DFT results

We ran DFT-LDA on Mn4SeTe3 (P4mm) (remark: not the ground state) and found that its net magnetic moment is 5.74 μB/formula unit.